Computed values

TlVTeO6 [P312, #149]
functional: r2SCAN+SOC
bandgap (r2SCAN, SOC included): 0.49 eV

LuTiO3Br [C2/m, #12]
functional: HSE06
theoretical minimum vertical gap between the valence and conduction bands: 4.17 eV
theoretical Eg (with SOC): 4.08 eV